We ran DFT (r2SCAN) on Zn2ScO2(PO4) (C2/c) and found that its distance to the convex hull is 71 meV atom⁻¹, its cohesion energy is 5.22 eV/atom and its mass density is 4.36 g/cm³.

We ran r2SCAN+U on Ba₃Cr(BO₃)₃ (R-3) and found that its K/μ is 2.04, its compressional wave velocity is 5.56 km s⁻¹, its S-wave velocity VS is 3.03 km s⁻¹, its mean sound velocity vm is 3.38 km s⁻¹, its Debye temperature θD is 426 K and its κ_min is 1.2 W/(m·K).

We ran r2SCAN+rVV10 on Cs2IrCl2F4 (I4/mmm) and found that its F 2p electron count per atom (filled states) is 5.6 and its VBM-referenced center of mass of the occupied F 2p partial DOS is -4.64 eV.

We ran DFT (r2SCAN) on Ca₅Au₂N₄ (P4/ncc) and found that its V/N is 19 Å3/atom.